Ba2SrS3 (space group P-3m1)
functional: MACE-MPA-0 (machine-learned potential)
unit cell volume (Z = 1): 190.7 Å³

Pt$_4$Sr$_2$GeSi$_3$ (space group P$\bar{4}$m2, No. 115)
functional: r2SCAN
conventional cell volume: 186.5 Å³
number of formula units Z: 1